Computed values

crystal; space group; functional; result
Ga2AlAs3; I-4m2, no. 119; LDA; "unit cell volume 267.0 Å³; number of atoms in the cell 12; volume per atom 22.25 Å³"
Ba3IrSi3N3; P63/m, no. 176; r2SCAN; "cell volume V 560.8 Å³; number of atoms in the cell 20"
Rh2In2Sn; P-3m1, no. 164; PET-OMAD-S (machine-learned potential); "conventional cell volume 94.44 Å³; number of atoms in the cell 5"
Cd3SeTe2; P-3m1, no. 164; PET-OMat-S (machine-learned potential); volume of the unit cell (6 atoms) 162.6 Å³